[r2SCAN] BaMn2N2 (P3): net moment per formula unit = 0.67 μB
[PBEsol] L10 NiFe (P4/mmm): net moment per formula unit = 3.2 μB
[r2SCAN+rVV10] Cs2Na2Al3Cl13 (P1, No. 1): net moment per formula unit = 0.00 μB
[r2SCAN+D4] Sb2AsTe2 (C2/m, No. 12): net moment per formula unit = 0.00 μB
[WC] BaCrSTe (Pmm2, No. 25) (remark: another spin order may be lower): net moment per formula unit = 4.0 μB
[PBEsol] Sr2Zr11CdAl2Bi2 (I4/mmm): net moment per formula unit = 0.00 μB
[r2SCAN+rVV10] Y2Pt2Te5 (P21/m): net moment per formula unit = 0.00 μB
[r2SCAN] HfIrCoIn (F-43m, No. 216) (remark: other calculations of this phase find no net moment): net moment per formula unit = 1.03 μB